First-principles data

löllingite (FeAs2) by HSE06 + spin-orbit coupling → undoped conductivity over relaxation time (a, 900 K) 0.0040 ×10¹⁸ per Ω m s, undoped conductivity over relaxation time (b, 900 K) 0.0046 ×10¹⁸ per Ω m s
orthorhombic CuInZrS3 (No. 63) by r2SCAN + spin-orbit coupling (remark: The undoped crystal's own electrons and holes change the coefficient by 10 μV/K or more up to 10¹⁸ per cm³ at 600 K and up to 10¹⁹ at 900 K, and the second set's often at heavier doping and lower temperature too. Those values hang on the gap, and on giving electrons and holes the same relaxation time. r2SCAN usually makes a gap too narrow. HSE06 gives these bands a gap of 1.14 eV) → undoped conductivity over relaxation time (600 K) 0.0098 ×10¹⁸ per Ω m s, undoped conductivity over relaxation time (900 K) 0.17 ×10¹⁸ per Ω m s
Cu2ZnGeTe3S (Cm) by r2SCAN + spin-orbit coupling (remark: The undoped crystal's own electrons and holes change the coefficient by 10 μV/K or more up to 10¹⁹ per cm³ at 300 K, up to 10²⁰ at 600 K and up to 10²⁰ at 900 K, and the second set's often at heavier doping and lower temperature too. Those values, of which some even have their sign reversed, hang on the overlap, and on giving electrons and holes the same relaxation time. r2SCAN can close a real gap. HSE06 gives these bands a gap of 0.41 eV) → undoped conductivity over relaxation time (300 K) 2.0 ×10¹⁸ per Ω m s, undoped conductivity over relaxation time (600 K) 3.6 ×10¹⁸ per Ω m s, undoped conductivity over relaxation time (900 K) 6.3 ×10¹⁸ per Ω m s
orthorhombic Sr2ZnZrS5 (No. 36) by HSE06 + spin-orbit coupling → undoped conductivity over relaxation time (900 K) 0.00015 ×10¹⁸ per Ω m s
tetragonal LaYZn2As2O2 (No. 99) by HSE06 + spin-orbit coupling → undoped conductivity over relaxation time (a, 900 K) 0.00099 ×10¹⁸ per Ω m s, undoped conductivity over relaxation time (c, 900 K) 0.00017 ×10¹⁸ per Ω m s
orthorhombic ScB2C2 (No. 55) by r2SCAN + spin-orbit coupling (remark: The undoped crystal's own electrons and holes change the coefficient by 10 μV/K or more up to 10²¹ per cm³ at 300 K, up to 10²¹ at 600 K and up to 10²¹ at 900 K, and the second set's often at heavier doping and lower temperature too. Those values, of which some even have their sign reversed, hang on the overlap, and on giving electrons and holes the same relaxation time. r2SCAN can close a real gap) → undoped conductivity over relaxation time (c, 300 K) 630 ×10¹⁸ per Ω m s, undoped conductivity over relaxation time (c, 600 K) 620 ×10¹⁸ per Ω m s, undoped conductivity over relaxation time (c, 900 K) 620 ×10¹⁸ per Ω m s
HfSiTe (P4/nmm) by r2SCAN + spin-orbit coupling (remark: The undoped crystal's own electrons and holes change the coefficient by 10 μV/K or more up to 10²¹ per cm³ at 300 K, up to 10²¹ at 600 K and up to 10²¹ at 900 K, and the second set's often at heavier doping and lower temperature too. Those values, of which some even have their sign reversed, hang on the overlap, and on giving electrons and holes the same relaxation time. r2SCAN can close a real gap. HSE06 gives these bands no gap) → undoped conductivity over relaxation time (300 K) 250 ×10¹⁸ per Ω m s, undoped conductivity over relaxation time (600 K) 250 ×10¹⁸ per Ω m s, undoped conductivity over relaxation time (900 K) 240 ×10¹⁸ per Ω m s
β-AgVO3 (No. 8) by r2SCAN + spin-orbit coupling (remark: The holes are so heavy that they may hop rather than move in bands, which the calculation assumes) → undoped conductivity over relaxation time (900 K) 0.00028 ×10¹⁸ per Ω m s
InTeS (P21/c) by r2SCAN + spin-orbit coupling (remark: The undoped crystal's own electrons and holes change the coefficient by 10 μV/K or more up to 10¹⁹ per cm³ at 300 K, up to 10²⁰ at 600 K and up to 10²⁰ at 900 K, and the second set's often at heavier doping and lower temperature too. Those values hang on the gap, and on giving electrons and holes the same relaxation time. r2SCAN usually makes a gap too narrow. HSE06 gives these bands a gap of 0.46 eV) → undoped conductivity over relaxation time (best conducting, 300 K) 0.45 ×10¹⁸ per Ω m s, undoped conductivity over relaxation time (best conducting, 600 K) 3.7 ×10¹⁸ per Ω m s, undoped conductivity over relaxation time (best conducting, 900 K) 9.2 ×10¹⁸ per Ω m s, undoped conductivity over relaxation time (second, 300 K) 0.43 ×10¹⁸ per Ω m s, undoped conductivity over relaxation time (second, 600 K) 3.3 ×10¹⁸ per Ω m s, undoped conductivity over relaxation time (second, 900 K) 7.7 ×10¹⁸ per Ω m s
AgGeSiP3 (Cm) by r2SCAN + spin-orbit coupling (remark: The undoped crystal's own electrons and holes change the coefficient by 10 μV/K or more up to 10²⁰ per cm³ at 300 K, up to 10²⁰ at 600 K and up to 10²⁰ at 900 K, and the second set's often at heavier doping and lower temperature too. Those values, of which some even have their sign reversed, hang on the overlap, and on giving electrons and holes the same relaxation time. r2SCAN can close a real gap. HSE06 gives these bands a gap of 0.31 eV) → undoped conductivity over relaxation time (300 K) 5.0 ×10¹⁸ per Ω m s, undoped conductivity over relaxation time (600 K) 9.6 ×10¹⁸ per Ω m s, undoped conductivity over relaxation time (900 K) 16 ×10¹⁸ per Ω m s
chalcopyrite AgGaTe2 by HSE06 + spin-orbit coupling → undoped conductivity over relaxation time (a, 600 K) 7.9e-05 ×10¹⁸ per Ω m s, undoped conductivity over relaxation time (a, 900 K) 0.0046 ×10¹⁸ per Ω m s, undoped conductivity over relaxation time (c, 600 K) 8.8e-05 ×10¹⁸ per Ω m s, undoped conductivity over relaxation time (c, 900 K) 0.0050 ×10¹⁸ per Ω m s
tetragonal Ga4GeSb2Te (No. 121) by HSE06 + spin-orbit coupling → undoped conductivity over relaxation time (a, 600 K) 0.0029 ×10¹⁸ per Ω m s, undoped conductivity over relaxation time (a, 900 K) 0.065 ×10¹⁸ per Ω m s, undoped conductivity over relaxation time (c, 600 K) 0.0026 ×10¹⁸ per Ω m s, undoped conductivity over relaxation time (c, 900 K) 0.056 ×10¹⁸ per Ω m s
rhombohedral CaBi3O6 (No. 148) by r2SCAN + spin-orbit coupling (remark: The undoped crystal's own electrons and holes change the coefficient by 10 μV/K or more up to 10²¹ per cm³ at 300 K, up to 10²¹ at 600 K and up to 10²¹ at 900 K, and the second set's often at heavier doping and lower temperature too. Those values hang on the overlap, and on giving electrons and holes the same relaxation time. r2SCAN can close a real gap. HSE06 gives these bands no gap) → undoped conductivity over relaxation time (300 K) 150 ×10¹⁸ per Ω m s, undoped conductivity over relaxation time (600 K) 140 ×10¹⁸ per Ω m s, undoped conductivity over relaxation time (900 K) 140 ×10¹⁸ per Ω m s
tetragonal In2SnTe (No. 122) by r2SCAN + spin-orbit coupling (remark: The undoped crystal's own electrons and holes change the coefficient by 10 μV/K or more up to 10¹⁹ per cm³ at 300 K, up to 10¹⁹ at 600 K and up to 10²⁰ at 900 K, and the second set's often at heavier doping and lower temperature too. Those values, of which some even have their sign reversed, hang on the gap, and on giving electrons and holes the same relaxation time. r2SCAN usually makes a gap too narrow. HSE06 gives these bands a gap of 0.19 eV) → undoped conductivity over relaxation time (300 K) 0.38 ×10¹⁸ per Ω m s, undoped conductivity over relaxation time (600 K) 0.99 ×10¹⁸ per Ω m s, undoped conductivity over relaxation time (900 K) 1.9 ×10¹⁸ per Ω m s
In2GeS (I-42d) by r2SCAN + spin-orbit coupling (remark: The undoped crystal's own electrons and holes change the coefficient by 10 μV/K or more up to 10¹⁹ per cm³ at 600 K and up to 10²⁰ at 900 K, and the second set's often at heavier doping and lower temperature too. Those values, of which some even have their sign reversed, hang on the gap, and on giving electrons and holes the same relaxation time. r2SCAN usually makes a gap too narrow. HSE06 gives these bands a gap of 0.70 eV) → undoped conductivity over relaxation time (300 K) 0.0013 ×10¹⁸ per Ω m s, undoped conductivity over relaxation time (600 K) 0.17 ×10¹⁸ per Ω m s, undoped conductivity over relaxation time (900 K) 0.90 ×10¹⁸ per Ω m s
ScInTe3 (Cmc21) by r2SCAN + spin-orbit coupling (remark: The undoped crystal's own electrons and holes change the coefficient by 10 μV/K or more up to 10¹⁸ per cm³ at 600 K and up to 10¹⁹ at 900 K, and the second set's often at heavier doping and lower temperature too. Those values hang on the gap, and on giving electrons and holes the same relaxation time. r2SCAN usually makes a gap too narrow. HSE06 gives these bands a gap of 0.86 eV) → undoped conductivity over relaxation time (300 K) 0.00016 ×10¹⁸ per Ω m s, undoped conductivity over relaxation time (600 K) 0.049 ×10¹⁸ per Ω m s, undoped conductivity over relaxation time (900 K) 0.42 ×10¹⁸ per Ω m s